First-principles data

r²SCAN+SOC predicts that negative charge carriers (e⁻) in O6TeW (R-3) has a Seebeck coefficient (1e+18 cm⁻³ doping, 900 K) of -677 μV/K, a Seebeck coefficient (1e+19 cm⁻³ doping, 900 K) of -479 μV/K, a Seebeck coefficient (1e+20 cm⁻³ doping, 900 K) of -284 μV/K and a Seebeck coefficient (1e+21 cm⁻³ doping, 900 K) of -115 μV/K.
r²SCAN+SOC gives hole carriers in Bi4Pd4Zr3 (I-42m) (remark: The undoped crystal's own electrons and holes change the coefficient by 10 μV/K or more up to 10¹⁹ per cm³ at 600 K and up to 10²⁰ at 900 K, and the second set's often at heavier doping and lower temperature too. Those values, of which some even have their sign reversed, hang on the gap, and on giving electrons and holes the same relaxation time. HSE06 gives these bands a gap of 0.54 eV) a Seebeck coefficient (1e+18 cm⁻³ doping, 900 K) of -88 μV/K, a Seebeck coefficient (1e+19 cm⁻³ doping, 900 K) of 87 μV/K, a Seebeck coefficient (1e+20 cm⁻³ doping, 900 K) of 303 μV/K and a Seebeck coefficient (1e+21 cm⁻³ doping, 900 K) of 138 μV/K.
r²SCAN+SOC gives negative charge carriers (e⁻) in Ba2CaN4W (Fddd) a Seebeck coefficient (1e+18 cm⁻³ doping, 900 K) of -729 μV/K, a Seebeck coefficient (1e+19 cm⁻³ doping, 900 K) of -531 μV/K, a Seebeck coefficient (1e+20 cm⁻³ doping, 900 K) of -334 μV/K and a Seebeck coefficient (1e+21 cm⁻³ doping, 900 K) of -141 μV/K.
HSE06+SOC predicts that holes in Ca(NH2)2 (P21/c) has a Seebeck coefficient (1e+18 cm⁻³ doping, 900 K) of 818 μV/K, a Seebeck coefficient (1e+19 cm⁻³ doping, 900 K) of 620 μV/K, a Seebeck coefficient (1e+20 cm⁻³ doping, 900 K) of 422 μV/K and a Seebeck coefficient (1e+21 cm⁻³ doping, 900 K) of 225 μV/K.
HSE06+SOC predicts that negative charge carriers (e⁻) in C (R-3m) has a Seebeck coefficient (1e+18 cm⁻³ doping, 900 K) of -3 μV/K, a Seebeck coefficient (1e+19 cm⁻³ doping, 900 K) of -8 μV/K and a Seebeck coefficient (1e+20 cm⁻³ doping, 900 K) of -46 μV/K.
r²SCAN+SOC predicts that negative charge carriers (e⁻) in NdOPZn (R-3m) has a Seebeck coefficient (1e+18 cm⁻³ doping, 900 K) of -730 μV/K, a Seebeck coefficient (1e+19 cm⁻³ doping, 900 K) of -533 μV/K, a Seebeck coefficient (1e+20 cm⁻³ doping, 900 K) of -335 μV/K and a Seebeck coefficient (1e+21 cm⁻³ doping, 900 K) of -144 μV/K.
r²SCAN+SOC predicts that hole carriers in La3O8Re (Cmcm) has a Seebeck coefficient (1e+18 cm⁻³ doping, 900 K) of 834 μV/K, a Seebeck coefficient (1e+19 cm⁻³ doping, 900 K) of 636 μV/K, a Seebeck coefficient (1e+20 cm⁻³ doping, 900 K) of 437 μV/K and a Seebeck coefficient (1e+21 cm⁻³ doping, 900 K) of 238 μV/K.
HSE06+SOC predicts that hole carriers in AuKO8S2 (C2/c) (remark: The holes are so heavy that they may hop rather than move in bands, which the calculation assumes) has a Seebeck coefficient (1e+18 cm⁻³ doping, 900 K) of 784 μV/K, a Seebeck coefficient (1e+19 cm⁻³ doping, 900 K) of 586 μV/K, a Seebeck coefficient (1e+20 cm⁻³ doping, 900 K) of 386 μV/K and a Seebeck coefficient (1e+21 cm⁻³ doping, 900 K) of 182 μV/K.
HSE06+SOC predicts that electrons in La2Hf2O7 (Cmc21) has a Seebeck coefficient (1e+18 cm⁻³ doping, 900 K) of -662 μV/K, a Seebeck coefficient (1e+19 cm⁻³ doping, 900 K) of -464 μV/K, a Seebeck coefficient (1e+20 cm⁻³ doping, 900 K) of -266 μV/K and a Seebeck coefficient (1e+21 cm⁻³ doping, 900 K) of -86 μV/K.
r²SCAN+SOC predicts that hole carriers in I2OSr2 (Ibam) has a Seebeck coefficient (1e+18 cm⁻³ doping, 900 K) of 749 μV/K, a Seebeck coefficient (1e+19 cm⁻³ doping, 900 K) of 551 μV/K, a Seebeck coefficient (1e+20 cm⁻³ doping, 900 K) of 354 μV/K and a Seebeck coefficient (1e+21 cm⁻³ doping, 900 K) of 169 μV/K.
r²SCAN+SOC gives electrons in CaBi2 (Cmcm) (remark: The undoped crystal's own electrons and holes change the coefficient by 10 μV/K or more up to 10²¹ per cm³ at 300 K, up to 10²¹ at 600 K and up to 10²¹ at 900 K, and the second set's often at heavier doping and lower temperature too. Those values hang on the overlap, and on giving electrons and holes the same relaxation time. r2SCAN can close a real gap) a Seebeck coefficient (1e+18 cm⁻³ doping, 900 K) of -36 μV/K, a Seebeck coefficient (1e+19 cm⁻³ doping, 900 K) of -36 μV/K, a Seebeck coefficient (1e+20 cm⁻³ doping, 900 K) of -36 μV/K and a Seebeck coefficient (1e+21 cm⁻³ doping, 900 K) of -27 μV/K.
HSE06+SOC predicts that negative charge carriers (e⁻) in LaO11Sr2Ta3 (Immm) has a Seebeck coefficient (1e+18 cm⁻³ doping, 900 K) of -719 μV/K, a Seebeck coefficient (1e+19 cm⁻³ doping, 900 K) of -521 μV/K, a Seebeck coefficient (1e+20 cm⁻³ doping, 900 K) of -325 μV/K and a Seebeck coefficient (1e+21 cm⁻³ doping, 900 K) of -145 μV/K.
r²SCAN+SOC predicts that hole carriers in BaO8SnV2 (C2/m) has a Seebeck coefficient (1e+18 cm⁻³ doping, 900 K) of 798 μV/K, a Seebeck coefficient (1e+19 cm⁻³ doping, 900 K) of 600 μV/K, a Seebeck coefficient (1e+20 cm⁻³ doping, 900 K) of 402 μV/K and a Seebeck coefficient (1e+21 cm⁻³ doping, 900 K) of 210 μV/K.
HSE06+SOC predicts that electrons in Sr2MgMoO6 (I4/m) has a Seebeck coefficient (1e+18 cm⁻³ doping, 900 K) of -786 μV/K, a Seebeck coefficient (1e+19 cm⁻³ doping, 900 K) of -588 μV/K, a Seebeck coefficient (1e+20 cm⁻³ doping, 900 K) of -390 μV/K and a Seebeck coefficient (1e+21 cm⁻³ doping, 900 K) of -200 μV/K.
HSE06+SOC predicts that negative charge carriers (e⁻) in 1T-HfS2 (P-3m1) has a Seebeck coefficient (1e+18 cm⁻³ doping, 900 K) of -758 μV/K, a Seebeck coefficient (1e+19 cm⁻³ doping, 900 K) of -560 μV/K, a Seebeck coefficient (1e+20 cm⁻³ doping, 900 K) of -363 μV/K and a Seebeck coefficient (1e+21 cm⁻³ doping, 900 K) of -174 μV/K.
HSE06+SOC predicts that negative charge carriers (e⁻) in BCuS2 (P21) has a Seebeck coefficient (1e+18 cm⁻³ doping, 900 K) of -727 μV/K, a Seebeck coefficient (1e+19 cm⁻³ doping, 900 K) of -529 μV/K, a Seebeck coefficient (1e+20 cm⁻³ doping, 900 K) of -331 μV/K and a Seebeck coefficient (1e+21 cm⁻³ doping, 900 K) of -140 μV/K.
HSE06+SOC predicts that hole carriers in GeO6SnTi (P-31c) has a Seebeck coefficient (1e+18 cm⁻³ doping, 900 K) of 834 μV/K, a Seebeck coefficient (1e+19 cm⁻³ doping, 900 K) of 636 μV/K, a Seebeck coefficient (1e+20 cm⁻³ doping, 900 K) of 438 μV/K and a Seebeck coefficient (1e+21 cm⁻³ doping, 900 K) of 246 μV/K.
r²SCAN+SOC predicts that electrons in Sr2GeS4 (P21/m) has a Seebeck coefficient (1e+18 cm⁻³ doping, 900 K) of -694 μV/K, a Seebeck coefficient (1e+19 cm⁻³ doping, 900 K) of -496 μV/K, a Seebeck coefficient (1e+20 cm⁻³ doping, 900 K) of -301 μV/K and a Seebeck coefficient (1e+21 cm⁻³ doping, 900 K) of -129 μV/K.
r²SCAN+SOC predicts that electrons in Ca3Ni7B2 (R-3m) (remark: The undoped crystal's own electrons and holes change the coefficient by 10 μV/K or more up to 10²¹ per cm³ at 300 K, up to 10²¹ at 600 K and up to 10²¹ at 900 K, and the second set's often at heavier doping and lower temperature too. Those values hang on the overlap, and on giving electrons and holes the same relaxation time. r2SCAN can close a real gap. HSE06 gives these bands no gap) has a Seebeck coefficient (1e+18 cm⁻³ doping, 900 K) of -20 μV/K, a Seebeck coefficient (1e+19 cm⁻³ doping, 900 K) of -20 μV/K, a Seebeck coefficient (1e+20 cm⁻³ doping, 900 K) of -21 μV/K and a Seebeck coefficient (1e+21 cm⁻³ doping, 900 K) of -26 μV/K.
HSE06+SOC predicts that holes in Zn2InTaN4 (Pmn21) has a Seebeck coefficient (1e+18 cm⁻³ doping, 900 K) of 728 μV/K, a Seebeck coefficient (1e+19 cm⁻³ doping, 900 K) of 530 μV/K, a Seebeck coefficient (1e+20 cm⁻³ doping, 900 K) of 336 μV/K and a Seebeck coefficient (1e+21 cm⁻³ doping, 900 K) of 167 μV/K.
HSE06+SOC predicts that electrons in Zn3BeS4 (R3m) has a Seebeck coefficient (1e+19 cm⁻³ doping, 900 K) of -327 μV/K and a Seebeck coefficient (1e+20 cm⁻³ doping, 900 K) of -188 μV/K.
r²SCAN+SOC predicts that negative charge carriers (e⁻) in AgCd2GaS4 (I-42m) has a Seebeck coefficient (1e+18 cm⁻³ doping, 900 K) of -415 μV/K, a Seebeck coefficient (1e+19 cm⁻³ doping, 900 K) of -225 μV/K and a Seebeck coefficient (1e+20 cm⁻³ doping, 900 K) of -82 μV/K.
HSE06+SOC predicts that hole carriers in Ba3Mo2O9 (R-3c) (remark: The holes are so heavy that they may hop rather than move in bands, which the calculation assumes) has a Seebeck coefficient (1e+18 cm⁻³ doping, 900 K) of 806 μV/K, a Seebeck coefficient (1e+19 cm⁻³ doping, 900 K) of 608 μV/K, a Seebeck coefficient (1e+20 cm⁻³ doping, 900 K) of 410 μV/K and a Seebeck coefficient (1e+21 cm⁻³ doping, 900 K) of 212 μV/K.
HSE06+SOC predicts that negative charge carriers (e⁻) in MgSe (R3m) has a Seebeck coefficient (1e+18 cm⁻³ doping, 900 K) of -436 μV/K, a Seebeck coefficient (1e+19 cm⁻³ doping, 900 K) of -244 μV/K and a Seebeck coefficient (1e+20 cm⁻³ doping, 900 K) of -89 μV/K.
HSE06+SOC predicts that negative charge carriers (e⁻) in Ag2CdSnTe4 (I-42m) has a Seebeck coefficient (1e+18 cm⁻³ doping, 900 K) of -214 μV/K, a Seebeck coefficient (1e+19 cm⁻³ doping, 900 K) of -246 μV/K and a Seebeck coefficient (1e+20 cm⁻³ doping, 900 K) of -146 μV/K.
HSE06+SOC predicts that negative charge carriers (e⁻) in O5Sr2Zn3 (Immm) has a Seebeck coefficient (1e+18 cm⁻³ doping, 900 K) of -502 μV/K, a Seebeck coefficient (1e+19 cm⁻³ doping, 900 K) of -307 μV/K and a Seebeck coefficient (1e+20 cm⁻³ doping, 900 K) of -134 μV/K.
HSE06+SOC predicts that electrons in CoAuS2 (R-3m) has a Seebeck coefficient (1e+18 cm⁻³ doping, 900 K) of -746 μV/K, a Seebeck coefficient (1e+19 cm⁻³ doping, 900 K) of -560 μV/K, a Seebeck coefficient (1e+20 cm⁻³ doping, 900 K) of -364 μV/K and a Seebeck coefficient (1e+21 cm⁻³ doping, 900 K) of -185 μV/K.
HSE06+SOC gives hole carriers in Bi3SbSe6 (P21/m) a Seebeck coefficient (1e+18 cm⁻³ doping, 900 K) of -62 μV/K, a Seebeck coefficient (1e+19 cm⁻³ doping, 900 K) of 473 μV/K, a Seebeck coefficient (1e+20 cm⁻³ doping, 900 K) of 318 μV/K and a Seebeck coefficient (1e+21 cm⁻³ doping, 900 K) of 136 μV/K.
r²SCAN+SOC gives hole carriers in La2O9Ti3 (P-1) a Seebeck coefficient (1e+18 cm⁻³ doping, 900 K) of 807 μV/K, a Seebeck coefficient (1e+19 cm⁻³ doping, 900 K) of 609 μV/K, a Seebeck coefficient (1e+20 cm⁻³ doping, 900 K) of 411 μV/K and a Seebeck coefficient (1e+21 cm⁻³ doping, 900 K) of 216 μV/K.
r²SCAN+SOC gives negative charge carriers (e⁻) in Ba2HfS6Zr (Fm-3m) (remark: The undoped crystal's own electrons and holes change the coefficient by 10 μV/K or more up to 10¹⁸ per cm³ at 900 K, and the second set's often at heavier doping and lower temperature too. Those values hang on the gap, and on giving electrons and holes the same relaxation time. r2SCAN usually makes a gap too narrow. HSE06 gives these bands a gap of 1.25 eV) a Seebeck coefficient (1e+18 cm⁻³ doping, 900 K) of -408 μV/K, a Seebeck coefficient (1e+19 cm⁻³ doping, 900 K) of -442 μV/K, a Seebeck coefficient (1e+20 cm⁻³ doping, 900 K) of -260 μV/K and a Seebeck coefficient (1e+21 cm⁻³ doping, 900 K) of -95 μV/K.
r²SCAN+SOC predicts that hole carriers in AgBaSb (P63/mmc) (remark: The undoped crystal's own electrons and holes change the coefficient by 10 μV/K or more up to 10¹⁸ per cm³ at 300 K, up to 10¹⁹ at 600 K and up to 10¹⁹ at 900 K, and the second set's often at heavier doping and lower temperature too. Those values hang on the gap, and on giving electrons and holes the same relaxation time. r2SCAN usually makes a gap too narrow. HSE06 gives these bands a gap of 0.33 eV) has a Seebeck coefficient (1e+18 cm⁻³ doping, 900 K) of 21 μV/K, a Seebeck coefficient (1e+19 cm⁻³ doping, 900 K) of 69 μV/K and a Seebeck coefficient (1e+20 cm⁻³ doping, 900 K) of 115 μV/K.
r²SCAN+SOC predicts that negative charge carriers (e⁻) in Ag2CdSSnTe3 (Cm) (remark: The undoped crystal's own electrons and holes change the coefficient by 10 μV/K or more up to 10¹⁸ per cm³ at 600 K and up to 10¹⁹ at 900 K, and the second set's often at heavier doping and lower temperature too. Those values hang on the gap, and on giving electrons and holes the same relaxation time. r2SCAN usually makes a gap too narrow. HSE06 gives these bands a gap of 0.57 eV) has a Seebeck coefficient (1e+18 cm⁻³ doping, 900 K) of -97 μV/K, a Seebeck coefficient (1e+19 cm⁻³ doping, 900 K) of -160 μV/K and a Seebeck coefficient (1e+20 cm⁻³ doping, 900 K) of -140 μV/K.